r2SCAN with HSE06 band edges predicts that a hydrogen interstitial defect in BNa<sub>2</sub>O<sub>3</sub>Rb [Pmmn, No. 59] has a number of unpaired spins in charge state +1 of 0.00, a number of unpaired spins in charge state 0 of 1 and a number of unpaired spins in charge state -1 of 0.00.